- MgCd2Zn2O5 (C2): MACE-MPA-0 (machine-learned potential) unit cell volume (20 atoms) 281.0 Å³, volume per atom 14.05 Å³
- Zn$_6$Te$_5$O (Pm): HSE06 unit cell volume (12 atoms) 309.4 Å³, volume per atom 25.79 Å³
- BAlAs$_2$ (P3m1): PET-OMat-S (machine-learned potential) unit cell volume 74.83 Å³, number of formula units Z 1
- V$_2$CoAu intermetallic (P4/mmm): MACE-MPA-0 (machine-learned potential) unit cell volume (Z = 1) 56.02 Å³
- MgSc2HfO6 (R3): r2SCAN unit cell volume (hexagonal axes, 30 atoms) 347.3 Å³
- Zr$_6$CN$_3$ (R3): PET-MAD-S 1.6 (machine-learned potential) unit cell volume (hexagonal axes, Z = 3) 441.3 Å³
- TiFeBiPbO$_6$ (Imm2): MACE-MPA-0 (machine-learned potential) unit cell volume (20 atoms) 285.9 Å³
- trirutile CoSb$_2$O$_6$: LDA unit cell volume 197.8 Å³, number of formula units Z 2
- AgK$_2$BSe$_4$ (P$\bar{1}$): r2SCAN+rVV10 unit cell volume (Z = 2) 415.0 Å³
- Fe$_3$PtMn$_2$ intermetallic (Cmmm): PBEsol (remark: doubtful) unit cell volume (Z = 2) 137.1 Å³
- antiperovskite SnBa$_3$O: r2SCAN+rVV10 unit cell volume (5 atoms) 160.7 Å³, volume per atom 32.13 Å³
- SrAuSi (strontium gold silicide) (P$\bar{6}$m2): WC unit cell volume 72.04 Å³, number of formula units Z 1, volume per atom 24.01 Å³